According to PET-OMAD-S+D3(BJ) (machine-learned potential), Ba2La4SO7 (space group R3m, no. 160) has a unit cell volume (hexagonal axes) of 852.3 Å³ and a number of formula units Z of 3. At the r2SCAN+rVV10 level, zirconium silicon telluride (ZrSiTe) (space group P4/nmm, no. 129) shows a unit cell volume of 134.0 Å³ and a number of formula units Z of 2. At the r2SCAN level, cesium silver bismuth chloride double perovskite (space group Fm-3m, no. 225) shows a unit cell volume (40 atoms) of 1265 Å³. According to r2SCAN+rVV10, Nb2KrF12 (space group P-1, no. 2) has a unit cell volume (30 atoms) of 455.1 Å³. According to r2SCAN, Mg2GeSiN4 (space group Pmn21, no. 31) has a unit cell volume of 177.8 Å³ and a number of formula units Z of 2. At the r2SCAN+D3(BJ) level, Hf2V2SSe7 (space group P3m1, no. 156) shows a unit cell volume of 268.6 Å³ and a number of formula units Z of 1. According to r2SCAN, Sr4Nb2O9 (space group C2/c, no. 15) has a unit cell volume (120 atoms) of 1718 Å³. At the r2SCAN level, Y2MgGeO6 (space group R-3, no. 148) shows a unit cell volume (hexagonal axes, 30 atoms) of 327.9 Å³.